stannite HgCu2GeTe4 (space group I-42m) by r2SCAN+rVV10 -> Cu-site Vzz -0.68 ×10²¹ V/m², asymmetry parameter of the electric field gradient at Cu 0.00, size of the Cu NMR quadrupolar coupling CQ 3.60 MHz, highest pure quadrupole resonance frequency of copper 1.80 MHz, asymmetry parameter of the electric field gradient at Ge 0.00
Ba4PdPt3 (space group Pmm2) by r²SCAN -> density of states at the Fermi level with spin-orbit coupling 0.09 per eV per atom
C30H30N8O6 (space group P-1) by HSE -> computed min. direct gap 3.56 eV, computed fundamental gap including spin–orbit effects 3.53 eV
MgPd5S (space group P4/mmm) by r²SCAN -> shear modulus G 49.5 GPa, elastic modulus (E) 134 GPa, Poisson's coefficient ν 0.35, calculated density 9.16 g/cm^3, inverse volume compressibility 149 GPa, universal anisotropy index (5G_V/GR + KV/KR − 6) 0.46
PdMgBa (space group Pnma) by r²SCAN -> hyperbolic window width 0.00 eV, mean ε2 over 800–2500 nm (interband only, no Drude term) 35
WZrSe4 (space group Cm) by GFN1-xTB (tight binding) (remark: doubtful: it relaxed to a cell whose proportions differ from the given one's by over 8%) -> near-Fermi-level density of states (DOS, window half-width ≈ 0.4 eV) 0.559 states/eV per atom
ZnCd2BeS4 (space group R3m) by PET-OMAD-S+D3(BJ) (machine-learned potential) (remark: without LO-TO splitting) -> highest-frequency Γ mode without LO–TO splitting 617 cm^-1
La6SiSe2S3 (space group C2/m) by r2SCAN+rVV10 -> ΔHf -2.1 eV/atom
ordered Cs0.75Rb0.25Br (space group Cmmm) by r2SCAN+rVV10 -> shortest Rb–Br bond length 3.49 Å, shortest Cs–Br bond length 3.57 Å
ScHf2TaC4 (space group R-3m) by r²SCAN -> ΔHf -0.9 eV/atom
calcium gluconate (space group C2) by r2SCAN+rVV10 and r2SCAN -> C11 57.2 GPa, C12 7.6 GPa, C13 19.3 GPa, C22 58.3 GPa, C23 13.6 GPa, C33 44.1 GPa
TlCdInI3Br3 (space group P1) by GGA-PBEsol -> longitudinal sound velocity vl (polycrystalline) 2.134 km s⁻¹, isotropic aggregate VS 1.043 km s⁻¹, elastic Debye temperature θD 105.0 K
ordered GeS0.5Te1.5 (space group P-3m1) by r2SCAN+rVV10 -> ΔHf 0.0 eV/atom
MoZrN (space group Pmn21) by r²SCAN -> intrinsic resistivity at 300 K 38 uOhm cm
InAg3Ba3Te6 (space group Cmc21) by r2SCAN+rVV10 -> average volume of silver atoms by Bader partitioning 20.8 Å³, average volume of barium atoms by Bader partitioning 28.5 Å³, average volume of indium atoms by Bader partitioning 23.7 Å³, average volume of tellurium atoms by Bader partitioning 42.8 Å³
ordered Sn0.5Ge0.5Se2 (space group P-42c) by PBEsol0 -> computed band gap Eg 1.8 eV
Ag2CdGeTe3Se (space group Cm), interstitial Ag by the study of a defect (r2SCAN+rVV10, against HSE06's band edges) -> defect formation enthalpy at mid-gap EF under the growth conditions most favourable to the defect 0.69 eV, formation energy of the interstitial with the Fermi level at midgap, referenced to the pure element 0.56 eV
scandium monosilicide (space group P4/mbm) by a learned potential, on a structure that the potential relaxed and DFT didn't -> V_MLIP (MLIP-relaxed geometry, not DFT-relaxed) 22.05 Å3/atom, MLFF formation energy E_form of the MLFF-optimised structure without DFT re-optimisation -0.363 eV/atom, MLIP energy above competing phases (MLIP-relaxed structure, no DFT relaxation) 459 meV/atom
BaWN3 (space group C2/m) by HSE -> computed min. direct gap 2.10 eV, computed fundamental gap including spin–orbit effects 2.02 eV, computed lowest direct energy gap with spin–orbit effects 2.07 eV
ordered Mg0.5Cd0.5Te (space group Cm) by r2SCAN+rVV10 -> avg. Bader charge (Mg) 1.60 e, avg. Bader charge (Cd) 0.62 e, avg. Bader charge (Te) -1.11 e
Mg14CrCu (space group Amm2) by r²SCAN -> density of states at the Fermi energy 0.33 per eV per atom
Ca3In2Si3O12 (space group Ia-3d), Ca on In's site, in the growth that favours it most by r2SCAN with HSE06 band edges -> energy of defect formation with the Fermi level at the gap centre 0.43 eV
Ba2Mg4Ga3Al (space group P-4m2) by r²SCAN -> reflection dip wavelength λ_dip 700 nm, reflectivity at the dip 42 %
InBiEu2O7 (space group Imma) by r2SCAN shifted to the HSE06 gap -> computed absorption onset relative to the band gap 0.20 eV, lowest photon energy with direct absorption coefficient α_dir ≥ 10 μm⁻¹ 2.74 eV, linear absorption coefficient (direct transitions, 589 nm) 0.00 per μm, ideal PCE at 0.5 μm absorber thickness (direct transitions only) 13.2 %